Calculated properties

Ta5W2 (space group No. 166) was studied in r2SCAN (remark: metallic, and in good metals electrons carry most of the heat), where its electronic thermal conductivity by Wiedemann Franz at 300 K equals 53 W/(m K), its bulk over shear modulus equals 2.89, its longitudinal sound speed equals 4.39 km/s, its transverse sound speed equals 2.14 km/s, its mean sound speed equals 2.40 km/s, its Debye temperature equals 276 K and its minimum lattice thermal conductivity equals 0.72 W/(m K).